First-principles data

1. GaTaO4 (gallium orthotantalate) (C2/m, monoclinic): r2SCAN meta-GGA Pugh ratio (K/G) 3.19, longitudinal speed of sound 6.19 km/s, shear sound velocity 2.91 km/s, average speed of sound 3.27 km/s, Debye temp. 420 K, minimum lattice thermal conductivity κ_min 1.2 W m-1 K-1
2. CaGaGePd2 (P4/nmm, tetragonal): r2SCAN meta-GGA (remark: metallic, and in good metals electrons carry most of the heat) Pugh ratio (K/G) 4.21, longitudinal speed of sound 4.28 km/s, shear sound velocity 1.82 km/s, average speed of sound 2.05 km/s, Debye temp. 230 K, minimum lattice thermal conductivity κ_min 0.62 W m-1 K-1
3. Al3HfNi12 (P4/mmm, tetragonal): r2SCAN meta-GGA (remark: metallic, and in good metals electrons carry most of the heat) Pugh ratio (K/G) 2.01, longitudinal speed of sound 6.16 km/s, shear sound velocity 3.37 km/s, average speed of sound 3.76 km/s, Debye temp. 498 K, minimum lattice thermal conductivity κ_min 1.4 W m-1 K-1
4. SrMgSn(PO4)2 (P-1): r2SCAN meta-GGA Pugh ratio (K/G) 1.54, longitudinal speed of sound 4.27 km/s, shear sound velocity 2.52 km/s, average speed of sound 2.79 km/s, Debye temp. 339 K, minimum lattice thermal conductivity κ_min 0.86 W m-1 K-1